Simulation summary

Pd5B2 (space group C2/c), at 300 K by r2SCAN -> phonon frequency below which 50% of the heat is carried for a grain size of 100 nm 70 1/cm, phonon frequency below which 90% of the heat is carried for a grain size of 100 nm 163 1/cm
gallium niobate (space group No. 30), 600 K by r2SCAN -> phonon frequency below which 50% of the heat is carried for a grain size of 100 nm 95 1/cm, phonon frequency below which 90% of the heat is carried for a grain size of 100 nm 432 1/cm
O4 Sc2 Zn1 (space group No. 227), 300 K by r2SCAN -> phonon frequency below which 50% of the heat is carried for a grain size of 100 nm 103 1/cm, phonon frequency below which 90% of the heat is carried for a grain size of 100 nm 245 1/cm
Ga1 O4 Ru1 (space group No. 14), 600 K by r2SCAN -> phonon frequency below which 50% of the heat is carried for a grain size of 100 nm 113 1/cm, phonon frequency below which 90% of the heat is carried for a grain size of 100 nm 273 1/cm
Si-wadeite (potassium tetrasilicate), 600 K by r2SCAN -> phonon frequency below which 50% of the heat is carried for a grain size of 100 nm 112 1/cm, phonon frequency below which 90% of the heat is carried for a grain size of 100 nm 499 1/cm
Al5 Cu1 Se8 (space group No. 5), 300 K by r2SCAN -> phonon frequency below which 50% of the heat is carried for a grain size of 100 nm 48 1/cm, phonon frequency below which 90% of the heat is carried for a grain size of 100 nm 113 1/cm
S1 Te2 Y2 (space group No. 72), 300 K by r2SCAN+rVV10 -> phonon frequency below which 50% of the heat is carried for a grain size of 100 nm 70 1/cm, phonon frequency below which 90% of the heat is carried for a grain size of 100 nm 223 1/cm
TbTaO4 (space group C2/c), at 600 K by r2SCAN -> phonon frequency below which 50% of the heat is carried for a grain size of 100 nm 84 1/cm, phonon frequency below which 90% of the heat is carried for a grain size of 100 nm 412 1/cm
AlGeTe (space group R-3m), at 600 K by r2SCAN+rVV10 -> phonon frequency below which 50% of the heat is carried for a grain size of 100 nm 71 1/cm, phonon frequency below which 90% of the heat is carried for a grain size of 100 nm 108 1/cm
Bi1 F1 Mg1 O2 (space group No. 99), 300 K by r2SCAN+rVV10 -> phonon frequency below which 50% of the heat is carried for a grain size of 100 nm 68 1/cm, phonon frequency below which 90% of the heat is carried for a grain size of 100 nm 398 1/cm
F6 Fe1 Mg2 (space group No. 136), 600 K by r2SCAN+U -> phonon frequency below which 50% of the heat is carried for a grain size of 100 nm 108 1/cm, phonon frequency below which 90% of the heat is carried for a grain size of 100 nm 275 1/cm
Al1 Ca1 La1 O4 (space group No. 107), 600 K by r2SCAN -> phonon frequency below which 50% of the heat is carried for a grain size of 100 nm 138 1/cm, phonon frequency below which 90% of the heat is carried for a grain size of 100 nm 509 1/cm
Cr2 F8 Mn1 (space group No. 121), 300 K by r2SCAN+U -> phonon frequency below which 50% of the heat is carried for a grain size of 100 nm 95 1/cm, phonon frequency below which 90% of the heat is carried for a grain size of 100 nm 246 1/cm
strontium copper tungstate (space group No. 87), 300 K by r2SCAN -> phonon frequency below which 50% of the heat is carried for a grain size of 100 nm 77 1/cm, phonon frequency below which 90% of the heat is carried for a grain size of 100 nm 348 1/cm
La5InS8 (space group I-4), at 300 K by r2SCAN -> phonon frequency below which 50% of the heat is carried for a grain size of 100 nm 39 1/cm, phonon frequency below which 90% of the heat is carried for a grain size of 100 nm 124 1/cm
Cu2 O4 P1 (space group No. 2), 300 K by r2SCAN -> phonon frequency below which 90% of the heat is carried for a grain size of 100 nm 259 1/cm
tungsten ditelluride (space group No. 187), 300 K by r2SCAN+rVV10 -> phonon frequency below which 50% of the heat is carried for a grain size of 100 nm 58 1/cm, phonon frequency below which 90% of the heat is carried for a grain size of 100 nm 93 1/cm
La1 Mn2 O12 Sr3 W2 (space group No. 1), 300 K by r2SCAN+U -> phonon frequency below which 50% of the heat is carried for a grain size of 100 nm 59 1/cm, phonon frequency below which 90% of the heat is carried for a grain size of 100 nm 163 1/cm
Cu2 S2 Si1 Te2 Zn1 (space group No. 5), 600 K by r2SCAN -> phonon frequency below which 50% of the heat is carried for a grain size of 100 nm 42 1/cm, phonon frequency below which 90% of the heat is carried for a grain size of 100 nm 69 1/cm
Cd1 Dy2 Te4 (space group No. 227), 300 K by r2SCAN+rVV10 -> phonon frequency below which 50% of the heat is carried for a grain size of 100 nm 27 1/cm, phonon frequency below which 90% of the heat is carried for a grain size of 100 nm 86 1/cm
As1 Se1 Si1 (space group No. 52), 600 K by r2SCAN+rVV10 -> phonon frequency below which 50% of the heat is carried for a grain size of 100 nm 50 1/cm, phonon frequency below which 90% of the heat is carried for a grain size of 100 nm 134 1/cm
Mg1 Mn2 O8 V2 (space group No. 38), 300 K by r2SCAN+U -> phonon frequency below which 50% of the heat is carried for a grain size of 100 nm 86 1/cm, phonon frequency below which 90% of the heat is carried for a grain size of 100 nm 246 1/cm
Ruddlesden–Popper Ca3Mn2O7 (space group No. 36), 600 K by r2SCAN+U -> phonon frequency below which 50% of the heat is carried for a grain size of 100 nm 85 1/cm, phonon frequency below which 90% of the heat is carried for a grain size of 100 nm 413 1/cm
Ca1 Mn2 Sb2 (space group No. 164), 300 K by r2SCAN+rVV10 -> phonon frequency below which 50% of the heat is carried for a grain size of 100 nm 59 1/cm, phonon frequency below which 90% of the heat is carried for a grain size of 100 nm 112 1/cm
Au1 Na5 O4 (space group No. 12), 300 K by r2SCAN -> phonon frequency below which 50% of the heat is carried for a grain size of 100 nm 71 1/cm, phonon frequency below which 90% of the heat is carried for a grain size of 100 nm 220 1/cm
F7 K1 Ni2 Rb2 (space group No. 139), 300 K by r2SCAN+U -> phonon frequency below which 50% of the heat is carried for a grain size of 100 nm 66 1/cm, phonon frequency below which 90% of the heat is carried for a grain size of 100 nm 257 1/cm
Mn2 O7 Sr3 (space group No. 139), 300 K by r2SCAN+U -> phonon frequency below which 50% of the heat is carried for a grain size of 100 nm 115 1/cm, phonon frequency below which 90% of the heat is carried for a grain size of 100 nm 376 1/cm
Br3 Gd2 N1 (space group No. 2), 600 K by r2SCAN+rVV10 -> phonon frequency below which 50% of the heat is carried for a grain size of 100 nm 31 1/cm, phonon frequency below which 90% of the heat is carried for a grain size of 100 nm 484 1/cm
Ag1 Al1 Cd2 Se4 (space group No. 121), 300 K by r2SCAN+rVV10 -> phonon frequency below which 50% of the heat is carried for a grain size of 100 nm 29 1/cm, phonon frequency below which 90% of the heat is carried for a grain size of 100 nm 86 1/cm
Ho2Te4O11 (space group C2/c), at 600 K by r2SCAN -> phonon frequency below which 50% of the heat is carried for a grain size of 100 nm 47 1/cm, phonon frequency below which 90% of the heat is carried for a grain size of 100 nm 223 1/cm
Ba1 Mn1 O8 Se2 (space group No. 148), 300 K by r2SCAN+U -> phonon frequency below which 50% of the heat is carried for a grain size of 100 nm 61 1/cm, phonon frequency below which 90% of the heat is carried for a grain size of 100 nm 166 1/cm
Ag2 Ni1 O4 Pd1 (space group No. 10), 300 K by r2SCAN+U -> phonon frequency below which 50% of the heat is carried for a grain size of 100 nm 128 1/cm, phonon frequency below which 90% of the heat is carried for a grain size of 100 nm 242 1/cm